We ran r²SCAN on tetragonal LaPtCuSn$_2$ (I$\bar{4}$m2, No. 119) and found that its absorptive part of the interband relative permittivity at 0.5 eV is 28, its absorptive part of the interband relative permittivity at 0.75 eV is 27, its absorptive part of the interband relative permittivity at 1 eV is 18, its absorptive part of the interband relative permittivity at 1.25 eV is 12, its absorptive part of the interband relative permittivity at 1.5 eV is 15 and its absorptive part of the interband relative permittivity at 2 eV is 15.

When Li incorporated on the Sr sublattice (Li$_{\mathrm{Sr}}$) in cubic strontium nitride fluoride (Sr$_2$NF) (Fd$\bar{3}$m, No. 227) (under the most favorable growth conditions for the defect) is calculated with r2SCAN with HSE06 band edges (remark: further charges may be stable), the formation energy at the VBM for charge state 0 is 1.57 eV and the formation energy at the VBM for charge state -1 is 2.33 eV.

When tetragonal Sc$_3$FeRh$_4$ (P4/mmm, No. 123) is calculated with r²SCAN, the computed band gap is 0.0 eV.

When orthorhombic Gd$_3$AlO$_6$ (Cmc2$_1$, No. 36) is calculated with r²SCAN, the θ$_{CW}$ is -19 K.

When Ce substituting for Ti (12-fold site) in Ti5Se4 (I4/m) (1 in 15) is calculated with r²SCAN (remark: doubtful: it includes the strain energy of another functional's geometry), the substitutional energy is 1.6 eV.

We ran r²SCAN on triclinic Ti$_{13}$Fe$_2$ (P$\bar{1}$, No. 2) and found that its magnetization M is 0.0 μ_B/atom.

We ran r²SCAN on tetragonal Rh$_2$PtInB (P4/mmm, No. 123) and found that its 400–700 nm absorption cross section per volume of a sphere in water in the small-particle limit is 17 μm²/μm³ and its 700–1350 nm absorption cross section per volume of a sphere in water in the small-particle limit is 3.1 μm²/μm³.

When Mg incorporated on the Ga sublattice (Mg$_{\mathrm{Ga}}$) in cubic Ga$_4$AsP$_3$ (P$\bar{4}$3m, No. 215) (under the most favorable growth conditions for the defect) is calculated with r2SCAN with HSE06 band edges, the formation energy with the Fermi level at midgap is 0.46 eV.

We ran PBEsol+DMFT on cubic Co$_3$NiMn$_4$ (Im$\bar{3}$m, No. 229) and found that its long-time d-shell moment in the paramagnet (maximum over sites) is 3.364 μB and its largest unscreened (instantaneous) d-shell local moment is 3.561 μB.

We ran r2SCAN, quasi-harmonic to first order on cubic Sc$_2$InS$_4$ (Fd$\bar{3}$m, No. 227) and found that its average linear CTE at 300 K (r2SCAN) is 14.9 ppm/°C, its linear thermal expansivity α averaged from 300 K to 1000 K using the r2SCAN meta-GGA is 15.9 ppm/°C, its average Grüneisen parameter at 300 K (r2SCAN) is 1.57 and its (∂P/∂T)_V at 300 K (r2SCAN) is 2.65 MPa/K.

When a neutral Pd vacancy (8-fold site) in Sr3Pd4Bi2Sb2 (P-3m1) (44-atom cell) is calculated with HSE, the density of states within about 0.4 eV of the Fermi energy is 0.315 states/eV per atom.

When interstitial H in NaYRuH6 (F-43m) is calculated with r2SCAN with HSE06 band edges, the trap level E$_t$ − E$_v$ (+/-) is 3.28 eV and the trap depth E$_c$ − E$_t$ (+/-) is 0.67 eV.